PtFe2V [P4/mmm] / r²SCAN / interband contribution to ε2 at 3 eV: 21 / interband contribution to ε2 at 5 eV: 6.9
AuCu3-type ThSn3 [Pm-3m] / r²SCAN / interband contribution to ε2 at 3 eV: 15 / interband contribution to ε2 at 5 eV: 8.6
RbN2H6Se [C2/c] / r²SCAN+rVV10 / interband contribution to ε2 at 0.5 eV: 0.01 / interband contribution to ε2 at 0.75 eV: 0.00 / interband contribution to ε2 at 1 eV: 0.00 / interband contribution to ε2 at 1.25 eV: 0.00 / interband contribution to ε2 at 1.5 eV: 0.00 / interband contribution to ε2 at 2 eV: 0.04
Ga4Au2Ca3 [C2/m] / r²SCAN / interband contribution to ε2 at 0.5 eV: 50 / interband contribution to ε2 at 0.75 eV: 30 / interband contribution to ε2 at 1 eV: 27 / interband contribution to ε2 at 1.25 eV: 26 / interband contribution to ε2 at 1.5 eV: 30 / interband contribution to ε2 at 2 eV: 24
PdCoZr4 [P4/mcc] / r²SCAN / interband contribution to ε2 at 0.5 eV: 116 / interband contribution to ε2 at 0.75 eV: 73 / interband contribution to ε2 at 1 eV: 48 / interband contribution to ε2 at 1.25 eV: 45 / interband contribution to ε2 at 1.5 eV: 34 / interband contribution to ε2 at 2 eV: 21
ScSe (scandium monoselenide) [P63/mmc] / r²SCAN / interband contribution to ε2 at 0.5 eV: 25 / interband contribution to ε2 at 0.75 eV: 27 / interband contribution to ε2 at 1 eV: 21 / interband contribution to ε2 at 1.25 eV: 15 / interband contribution to ε2 at 1.5 eV: 12 / interband contribution to ε2 at 2 eV: 5.4
Mo4SnGeC2 [P-6m2] / r²SCAN / interband contribution to ε2 at 0.5 eV: 100 / interband contribution to ε2 at 0.75 eV: 54 / interband contribution to ε2 at 1 eV: 34 / interband contribution to ε2 at 1.25 eV: 28 / interband contribution to ε2 at 1.5 eV: 36 / interband contribution to ε2 at 2 eV: 21
Al4IrNiSr2 [Amm2] / r²SCAN / interband contribution to ε2 at 3 eV: 8.3 / interband contribution to ε2 at 5 eV: 5.4
GaCuNiMn [F-43m] / r²SCAN / interband contribution to ε2 at 3 eV: 12 / interband contribution to ε2 at 5 eV: 7.9
Al2Cu3Ca [Cmmm] / r²SCAN / interband contribution to ε2 at 0.5 eV: 110 / interband contribution to ε2 at 0.75 eV: 59 / interband contribution to ε2 at 1 eV: 24 / interband contribution to ε2 at 1.25 eV: 16 / interband contribution to ε2 at 1.5 eV: 11 / interband contribution to ε2 at 2 eV: 8.8
Zn2PdCo [P4/mmm] / r²SCAN / interband contribution to ε2 at 3 eV: 10 / interband contribution to ε2 at 5 eV: 7.4
In2PdRhBa [P4/nmm] / r²SCAN / interband contribution to ε2 at 0.5 eV: 52 / interband contribution to ε2 at 0.75 eV: 38 / interband contribution to ε2 at 1 eV: 35 / interband contribution to ε2 at 1.25 eV: 27 / interband contribution to ε2 at 1.5 eV: 20 / interband contribution to ε2 at 2 eV: 15
FeCo3Al4 [P4/mmm] / r²SCAN / interband contribution to ε2 at 3 eV: 9.6 / interband contribution to ε2 at 5 eV: 10
Nb5B6 [Cmmm] / r²SCAN / interband contribution to ε2 at 3 eV: 16 / interband contribution to ε2 at 5 eV: 14
InZn2AuSr [I4mm] / r²SCAN / interband contribution to ε2 at 0.5 eV: 35 / interband contribution to ε2 at 0.75 eV: 18 / interband contribution to ε2 at 1 eV: 31 / interband contribution to ε2 at 1.25 eV: 37 / interband contribution to ε2 at 1.5 eV: 25 / interband contribution to ε2 at 2 eV: 20
AlCu5Zr2 [Pbam] / r²SCAN / interband contribution to ε2 at 0.5 eV: 58 / interband contribution to ε2 at 0.75 eV: 41 / interband contribution to ε2 at 1 eV: 31 / interband contribution to ε2 at 1.25 eV: 28 / interband contribution to ε2 at 1.5 eV: 27 / interband contribution to ε2 at 2 eV: 22